Simulation summary

Within DFT-r2SCAN, Ca3RhGa3 (C2/m) is found to have a width of hyperbolic range of 0.00 eV and a mean interband ε2 from 800 to 2500 nm of 29.

Within DFT-r2SCAN, La2Ga5Al (Amm2) is found to have a width of hyperbolic range of 0.00 eV and a mean interband ε2 from 800 to 2500 nm of 40.

V4C2P (Cmcm) was studied in DFT-r2SCAN, where its width of hyperbolic range equals 0.00 eV and its mean interband ε2 from 800 to 2500 nm equals 51.

Within DFT-r2SCAN, intermetallic SrLaZn4 (Pmmm) is found to have a width of hyperbolic range of 0.00 eV and a mean interband ε2 from 800 to 2500 nm of 40.